| Compound | Space group | Functional | Remark | Result |
|---|---|---|---|---|
| MgCdCo2O4 | R3m | DFT (r2SCAN) | not the ground state | cell volume (hexagonal axes) 306.8 Å³; number of formula units Z 3 |
| Ta6GaPb | Pm-3 | DFT-PBEsol | - | cell volume (8 atoms) 142.9 Å³; volume per atom 17.86 Å³ |
| NiAuAl2 | R3m | vdW-DF2 | - | cell volume (hexagonal axes) 200.5 Å³; number of formula units Z 3 |
| Pb3Zn2S2Te3 | Cm | rev-vdW-DF2 | - | cell volume 631.3 Å³; number of atoms in the cell 20 |
| MgCu2-type SrAl2 | Fd-3m | MACE-MPA-0 (machine-learned potential) | - | cell volume 566.1 Å³; number of formula units Z 8 |
| LiMnAs2O7 | P1 | r2SCAN+U | - | cell volume (Z = 1) 127.7 Å³ |
| LaBr3 | R-3 | HSE06+D3 | - | cell volume (hexagonal axes, 24 atoms) 1004 Å³; volume per atom 41.82 Å³ |
| BaTi2O4 | P-1 | r2SCAN+U | - | cell volume (Z = 2) 203.6 Å³ |
| Mg4ZnS3Se2 | Cm | r2SCAN+D4 | - | cell volume 462.7 Å³; number of formula units Z 2 |
| BaCaO2 | P4/mmm | PET-OMat-S (machine-learned potential) | - | cell volume (4 atoms) 74.76 Å³ |
| AgFe4F14 | P21/c | r2SCAN+U | - | cell volume (Z = 2) 469.3 Å³ |
| EuB2O4 | Pbcn | DFT (r2SCAN) | - | cell volume 341.6 Å³; number of formula units Z 4 |